{"formula": "Th2Ga4Al3", "sg": "Cmce, orthorhombic", "xc": "r2SCAN meta-GGA", "volume [Å³ per atom]": 20.0}
{"formula": "Ag2Zn2Ga7", "sg": "C2/c, monoclinic", "xc": "r2SCAN meta-GGA", "volume [Å³ per atom]": 18.1}
{"formula": "CeNiBi", "sg": "F-43m, cubic", "xc": "r2SCAN meta-GGA", "volume [Å³ per atom]": 24.2}
{"formula": "MgPd4Ag3", "sg": "I4/mmm, tetragonal", "xc": "r2SCAN meta-GGA", "volume [Å³ per atom]": 15.9}
{"formula": "ZnCd2S2Se", "sg": "Imm2, orthorhombic", "xc": "DFT (PBEsol)", "volume [Å³ per atom]": 23.8}
{"formula": "YNi4In", "sg": "F-43m", "xc": "DFT (PBEsol)", "volume [Å³ per atom]": 14.0}
{"formula": "Na3Th2NpN6", "sg": "C2/m, monoclinic", "xc": "r2SCAN meta-GGA", "volume [Å³ per atom]": 15.9}
{"formula": "HfPdNiAl", "sg": "F-43m", "xc": "DFT (PBEsol)", "volume [Å³ per atom]": 14.9}